First-principles data

We ran derived from r²SCAN and from AFQMC on cohesion (with the RPA's size correction) on LiSbSe2 in #166 and found that its cohesive energy density from auxiliary-field quantum Monte Carlo is 0.134 eV/Å³.